crystal	space group	theory	result
Mo(110) in contact with rock salt-structured NaF(110)	-	r2SCAN+rVV10	spacing 2.42 Å
Na2NiVS4	P-1	r2SCAN shifted to the HSE06 gap	refractive index at long wavelengths 2.35; electronic permittivity 5.53; refractive index at 589 nm 2.59; birefringence at long wavelengths 0.462; birefringence at 589 nm 0.629; onset of direct absorption at 1 per μm 2.30 eV
Ir2MnZr3	P4/mmm, No. 123	r2SCAN meta-GGA	magnetic moment 0.0 μB per atom
Fe2TaHf	P4/mmm, No. 123	r2SCAN meta-GGA	states at the Fermi level per eV per atom of its element (Hf 5d) 0.35; states at the Fermi level per eV per atom of its element (Ta 5d) 0.60; states at the Fermi level per eV per atom of its element (Fe 3d) 0.46